{"formula": "Al₂PbSi₂O₈", "sg": "P3̄", "xc": "r2SCAN", "effective mass of electrons [m₀]": 0.64}
{"formula": "thortveitite-type scandium pyrosilicate", "case": "under 7.5 GPa pressure", "xc": "HLE17", "effective mass of electrons [m₀]": 2.80}
{"formula": "y-YPS", "xc": "mBJ", "remark": "doubtful", "effective mass of electrons [m₀]": 4.26}
{"formula": "TiCa₂GeO₆", "sg": "P4/mmm", "xc": "r2SCAN", "effective mass of electrons [m₀]": 1.80}
{"formula": "Re₃Tl₂S₆", "sg": "C2/c", "xc": "r2SCAN", "effective mass of electrons [m₀]": 1.60}
{"formula": "O3-potassium chromium disulfide", "xc": "r2SCAN", "effective mass of electrons [m₀]": 0.67}
{"formula": "ordered Li₂S₀.₅Se₀.₅", "sg": "R3̄m", "xc": "EV93", "effective mass of electrons [m₀]": 0.41}
{"formula": "PbGe₂Br₆", "sg": "C2/m", "xc": "HSE06", "effective mass of electrons [m₀]": 0.41}
{"formula": "Au₇P₁₀I", "sg": "P6̄2m", "xc": "r2SCAN", "effective mass of electrons [m₀]": 0.21}
{"formula": "InLiKCl₃", "sg": "P2₁/m", "xc": "r2SCAN+rVV10", "effective mass of electrons [m₀]": 1.40}
{"formula": "CrBa₃O₅", "sg": "I4/mcm", "xc": "r2SCAN+U", "effective mass of electrons [m₀]": 1.30}
{"formula": "IrRaNaH₆", "sg": "F4̄3m", "xc": "r2SCAN", "effective mass of electrons [m₀]": 0.71}
{"formula": "Al₇As₄Sb₃", "sg": "R3", "case": "+2.4% strain along [0001], no Poisson relaxation", "xc": "PBEsol", "effective mass of electrons [m₀]": 0.32}
{"formula": "CsGaH4", "sg": "P42/nmc", "xc": "r2SCAN", "effective mass of electrons [m₀]": 0.52}
{"formula": "Li₂KSb", "sg": "Fm3̄m", "xc": "LDA", "effective mass of electrons [m₀]": 0.48}
{"formula": "Na₃B₆O₁₀Cl", "sg": "P2₁2₁2₁", "xc": "r2SCAN", "effective mass of electrons [m₀]": 0.59}
{"formula": "MgCuP", "sg": "P4/nmm", "xc": "r2SCAN", "effective mass of electrons [m₀]": 0.47}
{"formula": "antimony trichloride difluoride (SbCl₃F₂)", "sg": "I4̄", "xc": "r2SCAN+rVV10", "effective mass of electrons [m₀]": 0.76}
{"formula": "C₆H₄ClNO", "sg": "P2₁", "case": "under 1.5 GPa pressure", "xc": "LDA", "remark": "doubtful", "effective mass of electrons [m₀]": 5.03}
{"formula": "Ge3Si4C7", "sg": "R3m", "xc": "HSE06", "effective mass of electrons [m₀]": 0.43}
{"formula": "Sb₄O₅Br₂", "sg": "P2₁/c", "xc": "r2SCAN", "effective mass of electrons [m₀]": 0.96}
{"formula": "BiSr₂TlO₅", "sg": "Immm", "xc": "HSE06", "effective mass of electrons [m₀]": 1.37}
{"formula": "ordered Sc₀.₅In₀.₅N", "sg": "Cmmm", "case": "periodic 1/1 multilayer", "xc": "LDA", "effective mass of electrons [m₀]": 0.33}
{"formula": "C₂₇H₃₃N₃O₅", "sg": "P1", "xc": "r2SCAN+rVV10", "effective mass of electrons [m₀]": 3.50}
{"formula": "Mn₄La₃BaO₁₀", "sg": "Cc", "xc": "r2SCAN+U", "effective mass of electrons [m₀]": 3.00}
{"formula": "C₁₈H₁₂N₄", "sg": "P1̄", "case": "biaxially strained by +3% in the (001) plane, cell otherwise fixed", "xc": "r2SCAN+rVV10", "remark": "doubtful", "effective mass of electrons [m₀]": 1.62}
{"formula": "NaVTeO5", "sg": "P21/c", "xc": "r2SCAN", "effective mass of electrons [m₀]": 3.90}
{"formula": "rosickyite (elemental sulfur)", "xc": "r2SCAN+rVV10", "effective mass of electrons [m₀]": 2.20}
{"formula": "NH₄Co(HCO₂)Cl₂", "sg": "C2/c", "xc": "r2SCAN+U+rVV10", "effective mass of electrons [m₀]": 27.00}
{"formula": "AgH₂F₃", "sg": "C2/c", "xc": "r2SCAN", "effective mass of electrons [m₀]": 0.56}
{"formula": "C₄H₁₁NO₂", "sg": "P2₁/c", "case": "under 1.5 GPa pressure", "xc": "HSE06+D3(BJ)", "effective mass of electrons [m₀]": 1.13}
{"formula": "Sc3GaAlSb5", "sg": "Imm2", "xc": "OFR2", "effective mass of electrons [m₀]": 0.30}